Calculated properties

Crystal; Symmetry; Theory; Remark; Result
tetragonal LiSr2ReO6; No. 87; HSE06; -; total magnetic moment per formula unit 0.00 μB
MgZnP4; P21/c; r2SCAN+rVV10; -; magnetic moment 0.00 μB per formula unit
rhombohedral PtCu2Be8Zn; No. 160; r2SCAN; -; total magnetic moment per formula unit 0.00 μB
YCr2O6; P-31m; r2SCAN+U; -; net moment per formula unit 3.00 μB
tetragonal Ca5Pd2Si; No. 140; r2SCAN; -; magnetic moment 0.55 μB/formula unit
orthorhombic TlCoUS3; No. 63; r2SCAN; -; total magnetic moment 0.00 μB per formula unit
monoclinic Sc2WO6; No. 13; r2SCANh; -; magnetic moment per formula unit 0.00 μB
BeAl2SiN4; Pc; r2SCAN; -; net moment 0.00 μB/formula unit
hexagonal TlFeO(CO3); No. 173; r2SCAN+U; -; total spin moment per formula unit 0.00 μB
Mg3Ga2Ge3; Pnma; r2SCAN; -; total magnetic moment per formula unit 0.00 μB
MgZnSi2As4; I-4; r2SCAN; -; total spin moment 0.00 μB per formula unit
monoclinic AgAuCrO3; No. 15; PBE+U; another spin order may be lower; magnetic moment 2.14 μB per formula unit
tetragonal Be(BF4)2; No. 81; r2SCAN; -; net magnetic moment 0.00 μB/formula unit
cubic VMn2Fe; No. 225; OFR2; -; magnetic moment 3.65 μB per formula unit
MnZnTe2; Cm; LDA; -; net moment 0.00 μB/formula unit
rhombohedral Ta2Mn3Si; No. 166; OFR2; another spin order may be lower; net moment per formula unit 3.06 μB